DFT results

crystal	symmetry	theory	result
cubic VSi	P2<sub>1</sub>3, No. 198	OFR2	unit cell volume 103.9 Å³; number of formula units Z 4
fluorite cadmium(II) fluoride	-	PET-OMat-S (machine-learned potential)	unit cell volume 165.6 Å³; number of atoms in the cell 12; volume per atom 13.80 Å³
monoclinic gold trichloride	P2<sub>1</sub>/c, No. 14	MACE-MPA-0+D3(BJ) (machine-learned potential)	unit cell volume (Z = 4) 431.8 Å³; volume per atom 26.99 Å³
Co2Si3	P-4c2	MACE-MPA-0 (machine-learned potential)	unit cell volume (Z = 4) 236.9 Å³